DFT results

Q: What does PBEsol+DMFT give for Zr<sub>2</sub>W<sub>3</sub>TiC<sub>6</sub> [#99]?
A: The electronic heat capacity coefficient γ is 10.25 mJ/(mol K²).

Q: What does PBEsol+DMFT give for Nb<sub>2</sub>TaMo<sub>3</sub> [#35]?
A: The electronic heat capacity coefficient γ is 10.524 mJ/(mol K²).

Q: What does PBEsol+DMFT give for Ru2GaAl [P4/mmm]?
A: The electronic heat capacity coefficient γ is 9.624 mJ/(mol K²).

Task: estimate the PBEsol+DMFT result for ScRhPtAu [#47].
Answer: electronic heat capacity coefficient γ 9.096 mJ/(mol K²)

Task: estimate the PBEsol+DMFT result for Mo2RuCo3 [R-3m].
Answer: electronic heat capacity coefficient γ 41.730 mJ/(mol K²)

Task: estimate the PBEsol+DMFT result for iron monostannide (FeSn) [#65].
Answer: electronic heat capacity coefficient γ 64.96 mJ/(mol K²)

Q: What does PBEsol+DMFT give for Cr<sub>2</sub>Ir<sub>3</sub>Cu [#123]?
A: The electronic heat capacity coefficient γ is 15.852 mJ/(mol K²).

Task: estimate the PBEsol+DMFT result for CrIrTe [Cmcm] (at 4 GPa).
Answer: electronic heat capacity coefficient γ 3.429 mJ/(mol K²)

Task: estimate the PBEsol+DMFT result for VGe2 [P6222] (+1.2% biaxial strain in the (11-20) plane).
Answer: electronic heat capacity coefficient γ 8.439 mJ/(mol K²)

Task: estimate the PBEsol+DMFT result for TiRu2Ni [P4/mmm].
Answer: electronic heat capacity coefficient γ 12.040 mJ/(mol K²)

Q: What does PBEsol+DMFT give for an IrRhAl<sub>2</sub>(110) slab [#225] (4.2 Å thick layer)?
A: The electronic heat capacity coefficient γ is 5.896 mJ/(mol K²).

Task: estimate the PBEsol+DMFT result for Ru<sub>3</sub>Co<sub>4</sub>Ga [#123].
Answer: electronic heat capacity coefficient γ 42.592 mJ/(mol K²)

Q: What does PBEsol+DMFT give for NbFe<sub>4</sub>Au [#216]?
A: The electronic heat capacity coefficient γ is 153.78 mJ/(mol K²).

Task: estimate the PBEsol+DMFT result for Ru<sub>3</sub>Ga [#225] (with the lattice vectors of Fe<sub>3</sub>Ga).
Answer: electronic heat capacity coefficient γ 17.900 mJ/(mol K²)

Q: What does PBEsol+DMFT give for ZrTiN2 [C2/m]?
A: The electronic heat capacity coefficient γ is 4.108 mJ/(mol K²).

Q: What does PBEsol+DMFT give for HfNi<sub>6</sub>Sb [#123]?
A: The electronic heat capacity coefficient γ is 9.608 mJ/(mol K²).

Q: What does PBEsol+DMFT give for Zr<sub>2</sub>PdAuGa<sub>2</sub> [#164] ((2,2) superlattice)?
A: The electronic heat capacity coefficient γ is 7.302 mJ/(mol K²).

Q: What does PBEsol+DMFT give for Pd<sub>4</sub>CuAg [#2]?
A: The electronic heat capacity coefficient γ is 12.888 mJ/(mol K²).

Q: What does PBEsol+DMFT give for LaNi [#166]?
A: The electronic heat capacity coefficient γ is 6.470 mJ/(mol K²).
Experiment gives LaNi (Cmcm) a Sommerfeld coefficient of 5 mJ/(mol K²).

Task: estimate the PBEsol+DMFT result for TaNi<sub>7</sub> [#225].
Answer: electronic heat capacity coefficient γ 45.456 mJ/(mol K²)

Q: What does PBEsol+DMFT give for Ba<sub>2</sub>PtNi<sub>3</sub> [#166]?
A: The electronic heat capacity coefficient γ is 9.588 mJ/(mol K²).

Task: estimate the PBEsol+DMFT result for Mn<sub>4</sub>CoNi<sub>3</sub> [#42].
Answer: electronic heat capacity coefficient γ 93.52 mJ/(mol K²)

Q: What does PBEsol+DMFT give for Co<sub>4</sub>ZnSi<sub>3</sub> [#146] (ε<sub>biax</sub> = -2.4% in the (0001) plane)?
A: The electronic heat capacity coefficient γ is 26.360 mJ/(mol K²).

Task: estimate the PBEsol+DMFT result for Co3AuN [#221].
Answer: electronic heat capacity coefficient γ 86.05 mJ/(mol K²)

Task: estimate the PBEsol+DMFT result for MoIr<sub>2</sub>CuAl<sub>4</sub> [#99].
Answer: electronic heat capacity coefficient γ 13.328 mJ/(mol K²)

Task: estimate the PBEsol+DMFT result for a VWMo<sub>2</sub>Si<sub>8</sub>(010) slab [#35] (7.8 Å thick layer).
Answer: electronic heat capacity coefficient γ 15.86 mJ/(mol K²)

Task: estimate the PBEsol+DMFT result for RhCo<sub>4</sub>Ni [#156].
Answer: electronic heat capacity coefficient γ 78.06 mJ/(mol K²)

Task: estimate the PBEsol+DMFT result for HfVS3Te [P3m1] (+1.5% biaxial strain in the (0001) plane).
Answer: electronic heat capacity coefficient γ 49.110 mJ/(mol K²)

Q: What does PBEsol+DMFT give for Y3NiLi2Al3 [P-62m]?
A: The electronic heat capacity coefficient γ is 23.688 mJ/(mol K²).

Q: What does PBEsol+DMFT give for Ti<sub>2</sub>MnRh<sub>2</sub>CoAl<sub>2</sub> [#115]?
A: The electronic heat capacity coefficient γ is 5.408 mJ/(mol K²).

Q: What does PBEsol+DMFT give for CoAu2NiIn [P3m1]?
A: The electronic heat capacity coefficient γ is 66.35 mJ/(mol K²).

Q: What does PBEsol+DMFT give for Zr<sub>4</sub>CrFe<sub>3</sub> [#123] (with the lattice vectors of Ti<sub>4</sub>CrFe<sub>3</sub>)?
A: The electronic heat capacity coefficient γ is 17.688 mJ/(mol K²).